Crystal & Symmetry & Case & Functional & Remark & Seebeck coefficient at 900 K and a carrier concentration of 1e+18 cm⁻³ [μV/K] & Seebeck coefficient at 900 K and a carrier concentration of 1e+19 cm⁻³ [μV/K] & Seebeck coefficient at 900 K and a carrier concentration of 1e+20 cm⁻³ [μV/K] & Seebeck coefficient at 900 K and a carrier concentration of 1e+21 cm⁻³ [μV/K] \\
\hline
orthorhombic Hg₂CdS₃ & Cmc2₁, #36 & hole-type charge carriers & r2SCAN + spin-orbit coupling & The undoped crystal's own electrons and holes change the coefficient by 10 μV/K or more up to 10¹⁸ per cm³ at 600 K and up to 10¹⁹ at 900 K, and the second set's often at heavier doping and lower temperature too. Those values, of which some even have their sign reversed, hang on the gap, and on giving electrons and holes the same relaxation time. r2SCAN usually makes a gap too narrow. HSE06 gives these bands a gap of 1.02 eV & -162 & 292 & 317 & 143 \\
Sr3WO6 & C2/m & electrons & HSE06 + spin-orbit coupling & - & -735 & -537 & -342 & -163 \\
orthorhombic CsTaB₂O₆ & Pmn2₁, #31 & conduction-band electrons & r2SCAN + spin-orbit coupling & - & -664 & -466 & -275 & -108 \\
rhombohedral PbZnF₆ & R3̄, #148 & conduction-band electrons & r2SCAN + spin-orbit coupling & - & -584 & -387 & -199 & -63 \\